monoclinic Ir2OY6 (#14), (010) face, outermost layer 2 Y, subsurface Ir; DFT (r2SCAN); mean tensile surface stress (τ11 + τ22)/2: 1.1 N/m
orthorhombic CaO6SrTi2 (#26), (210) face, outermost layer O, subsurface O and O; DFT (r2SCAN); mean tensile surface stress (τ11 + τ22)/2: 0.9 N/m
orthorhombic Mg4PdSr (#51), (001) face, outermost layer Sr, subsurface 2 Mg; DFT (r2SCAN); mean tensile surface stress (τ11 + τ22)/2: 0.4 N/m
α-Al2BaGe2, (100) face, outermost layer half a layer of Ba, subsurface Ge; DFT (r2SCAN); mean tensile surface stress (τ11 + τ22)/2: 0.3 N/m
NaZn13-type Cu13La, (111) face, outermost layer half a layer of La, subsurface 3 Cu; DFT (r2SCAN); mean tensile surface stress (τ11 + τ22)/2: 0.2 N/m
orthorhombic LiSi3Sr2 (#70), (001) face, outermost layer half a layer of Sr, subsurface LiSi3; DFT (r2SCAN); mean tensile surface stress (τ11 + τ22)/2: -0.4 N/m
Sc2MgZn3 (P-3m1), (0001) surface, ending in half a plane of Mg over Zn; DFT (r2SCAN); mean tensile surface stress (τ11 + τ22)/2: 0.7 N/m
perovskite HfS3Sr, (100) face, outermost layer 2 S, subsurface Sr; DFT (r2SCAN); mean tensile surface stress (τ11 + τ22)/2: 0.6 N/m
NaAlI4 (Pnma), (010) surface, ending in half a plane of I over NaAlI2; r²SCAN+rVV10; mean tensile surface stress (τ11 + τ22)/2: 0.0 N/m
B2 SnTe, (111) face, outermost layer half a layer of Te, subsurface Sn; r²SCAN+rVV10; mean tensile surface stress (τ11 + τ22)/2: 1.8 N/m
CeCo4B4-type B4Rh4Y, (100) face, outermost layer half a layer of Rh, subsurface B; DFT (r2SCAN); mean tensile surface stress (τ11 + τ22)/2: 1.3 N/m